Computed values

Formula  Space group  Method  Result
SrCa2SnTe4  P2/m  r²SCAN+rVV10  cell volume V (8 atoms) 267.6 Å³
Nb3Au  Cmmm  r2SCAN  cell volume V 141.7 Å³; number of atoms in the cell 8; volume per atom 17.71 Å³
BaSr6Zn2  C2/m  r2SCAN  cell volume V 805.9 Å³; number of atoms in the cell 18; volume per atom 44.77 Å³
Ag2NiSn  P4/nmm  PBEsol  cell volume V (Z = 2) 129.1 Å³